Formula  Symmetry  System  Method  Remark  Result
BaAg2SiSe4  I222  -  DFT-PBEsol  -  calculated E_g^dir 0.427 eV
trigonal Ta3ZrW2C3  No. 156  -  DFT-HSE06  -  formation energy from the elements -0.49 eV per atom
monoclinic YSc3In2N6  No. 5  mercury atom occupying an indium lattice site (site 1 of 2), dopant: Hg, 16.7%  DFT-r2SCAN  doubtful  total magnetization of the cell 0.333 μ_B; highest spin moment of any atom 0.078 μ_B
tetragonal VMn2Fe5  No. 139  -  DFT-r2SCAN  -  magnetization 1.95 T; spin polarization at the Fermi level -71 %
cubic Sc6In2N(110) slab  No. 225  -  DFT-r2SCAN  -  surface formation energy 1.46 J/m^2
MnGa2TeO8  Cmmm  -  r2SCAN+U shifted to the HSE06 gap  -  static index of refraction (electronic only) 2.15; optical dielectric constant 4.64; RI at 589 nm 2.24; zero-frequency electronic birefringence Δn(0) 0.198; birefringence at 589 nm 0.224; constringence 18
monoclinic La2RuZn  No. 11  99Ru Mössbauer spectrum  DFT-r2SCAN  -  δ(Ru) relative to metallic Ru 0.08 mm/s; Ru quadrupole coupling constant -0.52 mm/s; zz component of the Ru electric-field-gradient tensor in its principal axis system -6.72 ×10²¹ V/m²; Ru-site field-gradient asymmetry parameter 0.34
tetragonal Y3MgIr2  No. 123  -  DFT-r2SCAN  -  nearest-neighbour Y–Ir distance 2.92 Å; nearest-neighbour Y–Mg distance 3.35 Å